GGA-PBEsol run on CdGaAsS [R3m] finished: entropy at 298.15 K = 137.12 J/(mol K)
PET-OMAD-S (machine-learned potential) run on rocksaline MgMoN2, pressure: 6 GPa finished: entropy at 298.15 K = 46.36 J/(mol K)
GGA-PBEsol run on B2AsP [P-4m2] finished: entropy at 298.15 K = 51.56 J/(mol K)
r²SCAN run on MgSiO3 [R32] finished: entropy at 298.15 K = 51.65 J/(mol K); vs observed: MgSiO3 (phase not stated): standard entropy 67.77 J/(mol K) (298 K)